{"compound": "Ti2CO", "space_group": "R-3m", "method": "r2SCAN", "calculated bandgap [eV]": 0.0}
{"compound": "Cs4BiBr3", "space_group": "Imma", "method": "HSE06+D3", "net spin moment [μB/atom]": 0.0}
{"compound": "Mn2VF6", "space_group": "P4_2/m", "method": "r2SCAN+U", "mass per unit volume [g/cm³]": 2.48, "formation energy ΔEcp relative to the most competing phases [meV atom⁻¹]": 81}
{"compound": "SrNi2P4", "space_group": "Fddd", "method": "PBE", "net spin moment [μB/atom]": 0.0}
{"compound": "YFeNi", "space_group": "P4/nmm", "method": "PBE", "net spin moment [μB/atom]": 0.8}
{"compound": "WSi2Ru", "space_group": "Fm-3m", "method": "PET-OMAD-S (machine-learned potential)", "bulk modulus B [GPa]": 241}
{"compound": "Li3Al", "space_group": "Fm-3m", "method": "r2SCAN", "mass per unit volume [g/cm³]": 1.17, "formation energy ΔEcp relative to the most competing phases [meV atom⁻¹]": 54, "cohesive energy [eV/atom]": 2.15, "total density of states (TDOS) at EF [per eV per atom]": 0.39}
{"compound": "AlBP2", "space_group": "R3m", "system": "-2% uniaxial strain along [11-20]", "method": "PET-OMat-S (machine-learned potential)", "volume [A^3/atom]": 16}